hexagonal InGaO3 (0001) with a hexagonal Nb3Se4 (11-20) overlayer
functional: r²SCAN+rVV10
minimum atom–atom distance between film and substrate: 1.82 Å
interfacial dipole energy: -0.106 eV

orthorhombic Rb2KWO3F3 (Fmm2)
functional: r2SCAN meta-GGA
electron effective mass along c: 4.0 m₀
effective mass of electrons along the crystallographic b axis: 4.5 m₀
electron mass parallel to the a-axis: 17 m₀

hexagonal Ti5Te (P-62m)
functional: r2SCAN meta-GGA
plasma energy ħω_p: 2.87 eV
RMS Fermi velocity: 2.38 ×10⁵ m/s
ρ0 × λ: 15.4 ×10⁻¹⁶ Ω m²
minimum unscreened plasma frequency: 2.68 eV
maximum plasma frequency: 3.21 eV
ρλ product along the best axis: 11.0 ×10⁻¹⁶ Ω m²

film of Zr on BAs (001)
functional: r²SCAN with HSE06 band edges
remark: this method failed a lab check: a barrier's change between two contacts on one III–V crystal; this method failed a lab check: a barrier's change between two nitrides or other such compounds on Si or Ge
electron barrier height: 1.03 eV
hole barrier height: 0.73 eV